Task: estimate the LDA result for BaIrRhO6 (P312).
Answer: unit cell volume 128.1 Å³ and number of formula units Z 1

Task: estimate the r2SCAN result for Sr2NiCu3Ge4 (P-4m2).
Answer: unit cell volume (10 atoms) 181.6 Å³

Q: What does r2SCAN give for MgZnZrO4 (Imma)?
A: The unit cell volume is 328.7 Å³, the number of formula units Z is 4 and the volume per atom is 11.74 Å³.

Task: estimate the r2SCAN result for Zn$_{2}$(AsO$_{4}$)(OH) (P$\bar{1}$, no. 2).
Answer: unit cell volume (18 atoms) 207.5 Å³

Task: estimate the PBEsol result for Sc$_{4}$SeS$_{3}$ (Cmmm, no. 65).
Answer: unit cell volume 283.3 Å³ and number of formula units Z 2

Task: estimate the r2SCAN result for Cs$_{3}$AuO (P6$_{3}$/mmc, no. 194).
Answer: unit cell volume 377.8 Å³, number of atoms in the cell 10 and volume per atom 37.78 Å³

Task: estimate the vdW-DF-C09 result for AgHgAl2O4 (P-6m2).
Answer: unit cell volume (8 atoms) 93.30 Å³

Q: What does r2SCAN+U give for Cs5Np2F12 (P-1)?
A: The unit cell volume is 418.8 Å³ and the number of atoms in the cell is 19.